Simulation summary

When CoNiTa4 (No. 97) is calculated with r2SCAN, the volume of the unit cell is 184.4 Å³ and the number of atoms in the cell is 12. We ran r2SCAN on Hf2Pt3Au3 (R32) and found that its unit cell volume (hexagonal axes, Z = 3) is 418.6 Å³.